First-principles data

Task: estimate the r2SCAN+rVV10 result for a (101) slab of cadmium(II) iodide [I-42d, tetragonal] (remark: may be polar).
Answer: surface energy γ 0.38 J/m²

Q: What does DFT-r2SCAN give for a small hole polaron in lanthanum hafnium oxide pyrochlore?
A: The self-trapping energy E_ST is 0.57 eV, the level energy relative to the VBM (E − E_VBM) is 1.75 eV, the energy cost of the lattice distortion is 1.18 eV and the hopping barrier is 0.06 eV.

Task: estimate the r2SCAN+rVV10 result for CuSb2F8 [C2/m].
Answer: electron band mass 17.00 m0

Task: estimate the HSE06, as a correction to r2SCAN+rVV10 result for a (101) slab of Al2CuLiSe4 [I-4, tetragonal] (against: water) (remark: from the mean of two faces 0.5 eV apart; about 0.4 eV less on a face of like energy).
Answer: surface HSE06 ionization potential 6.21 eV and surface HSE06 electron affinity 3.16 eV

Task: estimate the MACE-MPA-0 (machine-learned potential) result for Al3AsBi3Ga [P3m1, trigonal] (lattice fixed to that of GaAl3AsSb3).
Answer: lowest q = 0 optical phonon frequency ν_opt (minus sign if imaginary) 24.32 1/cm

Task: estimate the rev-vdW-DF2 result for CuC2N3 [Cmcm] (+2.4% shear strain between [001] and [100]).
Answer: median of the energy distribution of optical transitions 5.020 eV, energy relative to the unstrained structure 0.004 meV/atom and shear component of the stress tensor 0.006 GPa

Q: What does DFT-PBEsol give for BaHf2O6Sr [P4/mmm, tetragonal]?
A: The electron band mass is 0.46 m0.

Q: What does DFT-r2SCAN give for a (10-10) slab of BFeTa [P-62m, hexagonal] (top layer Fe, then B)?
A: The electron work function is 4.38 eV.

Task: estimate the r2SCAN+rVV10 result for P6/mmm LaCu2(10-11) on Pmc21 AlGaN2(110) [wurtzite (10-10)], fit 2 (remark: this method failed a lab check: work of separation).
Answer: ideal work of separation 2.59 J/m²

Task: estimate the r2SCAN+rVV10 result for a (013) slab of Ca2CdSb2 [Pnma, orthorhombic].
Answer: surface energy γ 0.74 J/m²

Task: estimate the HSEsol result for ZrS2 [R-3m] (at 0.5 GPa).
Answer: theoretical band gap 1.38 eV
As measured, ZrS2 (P-3m1) at ambient pressure has a band gap of 1.82 eV.

Q: What does GAM give for AgIrS2 [P-3m1, trigonal]?
A: The electron band mass is 0.27 m0.